First-principles data

CoInNiSb (#51) by r2SCAN+rVV10 → unit-cell volume 135.9 Å³, number of formula units Z 2
Ag₂NbTa₂W (#65) by PBEsol → unit-cell volume 206.0 Å³, number of formula units Z 2
TiPtNiZn (I-4m2) by BEEF-vdW → unit-cell volume (8 atoms) 112.5 Å³
MnO₄Pt (#65) by PBE → unit-cell volume (Z = 2) 124.1 Å³
AgCsPuS₂Se (#11) by r2SCAN+rVV10 → unit-cell volume 348.2 Å³, number of formula units Z 2, volume per atom 29.02 Å³
Cl₂O₅Zr (#5) by r2SCAN → unit-cell volume (Z = 2) 275.8 Å³
Mg5Sn2 (Ibam) by r2SCAN → unit-cell volume 645.8 Å³, number of atoms in the cell 28, volume per atom 23.06 Å³
calcite-type BInO₃ by r2SCAN+rVV10 → unit-cell volume (hexagonal axes) 312.0 Å³, number of atoms in the cell 30, volume per atom 10.40 Å³
Sr3V2O8 (C2) by PBEsol → unit-cell volume (Z = 2) 360.6 Å³, volume per atom 13.87 Å³
Be₅CdSe₆ (#156) by PET-OMAD-S (machine-learned potential) → unit-cell volume 222.4 Å³, number of formula units Z 1, volume per atom 18.53 Å³
Ag₃Cd₂ (#71) by SevenNet-l3i5 (machine-learned potential) → unit-cell volume 192.3 Å³, number of atoms in the cell 10, volume per atom 19.23 Å³
Ba2CuSi (R3m) by PBEsol → unit-cell volume (hexagonal axes) 410.4 Å³, number of formula units Z 3